When BaFe₂PSb [I4mm, #107] is calculated with DFT-PBE, the unit cell volume is 212.4 Å³ and the number of atoms in the cell is 10.
When Zn₂HfSiO₆ [R3, #146] is calculated with DFT-PBEsol, the unit cell volume (hexagonal axes, Z = 3) is 303.8 Å³ and the volume per atom is 10.13 Å³.
We ran SevenNet-0 (machine-learned potential) on ZrTa5 [Cmmm] and found that its unit cell volume is 227.6 Å³ and its number of atoms in the cell is 12.
When Ba₈(O₂)₉ [Fmmm, #69] is calculated with DFT-r2SCAN, the unit cell volume is 1691 Å³ and the number of formula units Z is 4.
We ran DFT-PBEsol on Zn₂STe [P3m1, #156] and found that its unit cell volume is 187.9 Å³, its number of formula units Z is 2 and its volume per atom is 23.49 Å³.
We ran DFT-PBEsol on ordered Ta₀.₅Nb₀.₅Te₄ [P422, #89] and found that its unit cell volume is 287.9 Å³ and its number of atoms in the cell is 10.
We ran DFT-r2SCAN on NdLuSc₂O₆ [Pmc2₁, #26] and found that its unit cell volume (20 atoms) is 248.6 Å³.
We ran r2SCAN+D3(BJ) on Pt2PdCu3 [P4/mmm] and found that its unit cell volume (Z = 1) is 78.90 Å³ and its volume per atom is 13.15 Å³.
When NaAlSi₂S₆ [Cc, #9] is calculated with DFT-r2SCAN, the unit cell volume (40 atoms) is 932.0 Å³.
We ran SevenNet-0 (machine-learned potential) on InGa₂PBi₂ [I4̄m2, #119] (remark: doubtful: it relaxed to a cell whose proportions differ from the given one's by over 8%) and found that its unit cell volume is 362.5 Å³ and its number of formula units Z is 2.
When Nb₈V₁₀Sn₅SbH₂ [Pmmm, #47] is calculated with DFT-PBEsol, the unit cell volume is 399.6 Å³ and the number of atoms in the cell is 26.
When ordered Cs₀.₂₅Rb₁.₇₅O [P4̄3m, #215] is calculated with MACE-MPA-0 (machine-learned potential), the unit cell volume (12 atoms) is 325.4 Å³ and the volume per atom is 27.11 Å³.